Calculations on In2B4P3Sb3 (P3m1) with PET-OMAD-S (machine-learned potential) yield a cell volume V of 220.1 Å³ and a number of formula units Z of 1.
Calculations on MgNiBe₄ (No. 216) with r2SCAN yield a cell volume V of 229.4 Å³, a number of formula units Z of 4 and a volume per atom of 9.560 Å³.
Calculations on Ag₂HgGeTe₂Se₂ (No. 5) with r²SCAN+rVV10 yield a cell volume V of 453.3 Å³, a number of atoms in the cell of 16 and a volume per atom of 28.33 Å³.
With r²SCANh, we obtain for Ag₁₆BiGa₇B₈O₃₂ (No. 82) a cell volume V of 1463 Å³, a number of formula units Z of 2 and a volume per atom of 11.43 Å³.
With r2SCAN, we obtain for TlSb₂ (No. 74) a cell volume V (12 atoms) of 381.2 Å³.
With r2SCAN, we obtain for BaGa(BO3)F2 (P63/m) a cell volume V (16 atoms) of 199.0 Å³.
Calculations on ordered PbS₀.₂₅Se₀.₂₅Te₀.₅ (No. 166) with r²SCAN+rVV10 yield a cell volume V (hexagonal axes) of 736.3 Å³ and a number of atoms in the cell of 24.
Calculations on TiCoB (No. 189) with PBEsol yield a cell volume V (9 atoms) of 89.73 Å³.
Calculations on TlHf2N3 (P-3m1) with r2SCAN yield a cell volume V of 86.28 Å³, a number of formula units Z of 1 and a volume per atom of 14.38 Å³.
Calculations on Hf₄TaN₄ (No. 87) with LDA yield a cell volume V of 216.5 Å³, a number of formula units Z of 2 and a volume per atom of 12.03 Å³.
Calculations on TiAgCuAl (No. 216) with PET-OMAD-S (machine-learned potential) yield a cell volume V (16 atoms) of 235.6 Å³.
Calculations on ordered Li₂CdSi₀.₅Ge₀.₅O₄ (No. 5) with PBE yield a cell volume V (32 atoms) of 399.1 Å³ and a volume per atom of 12.47 Å³.
With rigid-ion Morse (force field), we obtain for Sr₃ZrTi₂O₉ (No. 164) a cell volume V (15 atoms) of 191.9 Å³ and a volume per atom of 12.80 Å³.
Calculations on CaAgAs (No. 189) with SCAN yield a cell volume V of 190.0 Å³ and a number of formula units Z of 3.
Calculations on MgPdBi (F-43m) with r²SCAN+rVV10 yield a cell volume V (Z = 4) of 266.4 Å³.
With rigid-ion Morse (force field), we obtain for Sr₂ZrTiO₆ (No. 225) a cell volume V of 525.8 Å³, a number of formula units Z of 4 and a volume per atom of 13.15 Å³.